Formula	Symmetry	Method	Log moment slope with log volume	Hydrostatic bulk modulus [GPa]
Al₂Rh₂MnTi₂Mg	P4̄m2, tetragonal	DFT-r2SCAN	0.71	142